{"compound": "rhombohedral Al₃Au₄Sc", "space_group": "R3̄m", "method": "r²SCAN", "avg. Bader charge (Sc) [e]": 1.63, "avg. Bader charge (Au) [e]": -1.73, "avg. Bader charge (Al) [e]": 1.76}